Computed values

r²SCAN+rVV10 run on InGeF6 (space group R-3) finished: theoretical density = 4.59 g/cc, cohesive energy per atom = 4.08 eV/atom